AsTeSe (space group C2/m) by HSE06 + SOC → intrinsic thermopower at 300 K 174 μV K⁻¹, intrinsic thermopower at 600 K 99 μV K⁻¹, intrinsic thermopower at 900 K 81 μV K⁻¹
SbTeSe (space group C2/m, No. 12) by r²SCAN + SOC (remark: The undoped crystal's own electrons and holes change the coefficient by 10 μV/K or more up to 10¹⁹ per cm³ at 300 K, up to 10²⁰ at 600 K and up to 10²⁰ at 900 K, and the second set's often at heavier doping and lower temperature too. Those values, of which some even have their sign reversed, hang on the overlap, and on giving electrons and holes the same relaxation time. r2SCAN can close a real gap. HSE06 gives these bands a gap of 0.21 eV) → intrinsic thermopower at 300 K -2 μV K⁻¹, intrinsic thermopower at 600 K 5 μV K⁻¹, intrinsic thermopower at 900 K -22 μV K⁻¹
Bi$_{3}$SbTe$_{6}$ (space group R-3m, No. 166) by r²SCAN + SOC (remark: The undoped crystal's own electrons and holes change the coefficient by 10 μV/K or more up to 10¹⁹ per cm³ at 300 K, up to 10²⁰ at 600 K and up to 10²⁰ at 900 K, and the second set's often at heavier doping and lower temperature too. Those values hang on the gap, and on giving electrons and holes the same relaxation time. r2SCAN usually makes a gap too narrow. HSE06 gives these bands a gap of 0.12 eV) → intrinsic thermopower at 300 K 75 μV K⁻¹, intrinsic thermopower at 600 K 29 μV K⁻¹, intrinsic thermopower at 900 K 10 μV K⁻¹
CdAg$_{2}$SiO$_{4}$ (space group I-4, No. 82) by r²SCAN + SOC (remark: The undoped crystal's own electrons and holes change the coefficient by 10 μV/K or more up to 10¹⁸ per cm³ at 300 K, up to 10¹⁹ at 600 K and up to 10²⁰ at 900 K, and the second set's often at heavier doping and lower temperature too. Those values, of which some even have their sign reversed, hang on the gap, and on giving electrons and holes the same relaxation time. r2SCAN usually makes a gap too narrow. HSE06 gives these bands a gap of 1.24 eV) → intrinsic a-axis thermopower at 300 K -215 μV K⁻¹, intrinsic a-axis thermopower at 600 K -136 μV K⁻¹, intrinsic a-axis thermopower at 900 K -124 μV K⁻¹, intrinsic Seebeck coefficient along the c axis at 300 K -382 μV K⁻¹, intrinsic Seebeck coefficient along the c axis at 600 K -238 μV K⁻¹, intrinsic Seebeck coefficient along the c axis at 900 K -195 μV K⁻¹